DFT results

Within the study of a defect (r2SCAN, against HSE06's band edges), interstitial H in Ba3V2O8 (space group R-3m) is found to have a defect formation energy at mid-gap under the most favorable growth conditions of 0.42 eV.

Within the study of a defect (r2SCAN, against HSE06's band edges), interstitial H in Cu2BeSiTe4 (space group Pmn21) is found to have a defect formation energy at mid-gap under the most favorable growth conditions of 1.49 eV.

A nitrogen-on-tellurium substitution in tetragonal Mg4Te2SeS (space group I-42m) was studied in the study of a defect (r2SCAN+rVV10, against HSE06's band edges, with one trapped carrier's self-interaction removed), where its defect formation energy at mid-gap under the most favorable growth conditions equals 1.48 eV.

Within the study of a defect (r2SCAN, against HSE06's band edges), interstitial calcium in beta-CdP2 is found to have a defect formation energy at mid-gap under the most favorable growth conditions of 2.04 eV and an energy to form the interstitial from its elemental reservoir at a mid-gap Fermi level of -0.60 eV.